First-principles data

L10 iron palladium [P4/mmm, No. 123] by PBE -> conventional cell volume 28.01 Å³, number of atoms in the cell 2
ruthenium dinitride (RuN2) [Pnnm, No. 58] by r²SCAN -> conventional cell volume 53.88 Å³, number of atoms in the cell 6, volume per atom 8.980 Å³
Fe2GaO5B [Pbam, No. 55] by r2SCAN+U -> conventional cell volume (Z = 4) 355.0 Å³, volume per atom 9.860 Å³
intermetallic Mn5Co [P-62m, No. 189] by HSE06 -> conventional cell volume 60.06 Å³, number of formula units Z 1, volume per atom 10.01 Å³
Cr3Te2Se [P-6m2] by SevenNet-l3i5 (machine-learned potential) -> conventional cell volume 132.7 Å³, number of atoms in the cell 6
USbN [I4/mmm, No. 139] by r2SCAN+rVV10 -> conventional cell volume 254.4 Å³, number of formula units Z 4
pyrite-type germanium(IV) oxide by rigid-ion Morse (force field) -> conventional cell volume 107.1 Å³, number of atoms in the cell 12, volume per atom 8.927 Å³
Re2STe3 [P-1, No. 2] by r2SCAN+D3(BJ) -> conventional cell volume (12 atoms) 285.9 Å³
NiSnO3 [R-3] by optPBE-vdW -> conventional cell volume (hexagonal axes) 346.9 Å³, number of formula units Z 6
Ba2Cu2HfTe5 [C2/m] by r²SCAN -> conventional cell volume 611.2 Å³, number of atoms in the cell 20
B2Al8P2SbAs7 [Pm, No. 6] by r²SCAN -> conventional cell volume (Z = 1) 424.6 Å³, volume per atom 21.23 Å³
PbGe2O6 [P42/mnm] by r²SCAN -> conventional cell volume (18 atoms) 193.5 Å³
Sr2YFe3O8 [P4/mmm] by r2SCAN+U -> conventional cell volume 174.9 Å³, number of atoms in the cell 14
niobium monoarsenide (NbAs) [I41md, No. 109] by LAK -> conventional cell volume (Z = 4) 146.4 Å³
titanium niobium boride Ti3Nb3B4 [Amm2, No. 38] by r²SCAN -> conventional cell volume 243.0 Å³, number of atoms in the cell 20
VCo2Sn3 [Cmmm] by PBEsol -> conventional cell volume 210.8 Å³, number of atoms in the cell 12